Computed values

## trigonal MgZnSe₂ (magnesium zinc selenide) [P3m1]
DFT-LDA results
unit cell volume: 93.47 Å³
number of atoms in the cell: 4

## rhombohedral RbLuV₂O₇ (rubidium lutetium vanadium oxide) [R3]
r²SCAN results
unit cell volume (hexagonal axes): 593.3 Å³
number of formula units Z: 3

## hexagonal Ta-Ru compound TaRu₂ [P6̄m2]
HSE results
unit cell volume: 88.78 Å³
number of formula units Z: 2
volume per atom: 14.80 Å³

## orthorhombic MgNiSnO₄ (magnesium nickel tin oxide) [Imma]
r²SCAN+U results
unit cell volume: 321.2 Å³
number of formula units Z: 4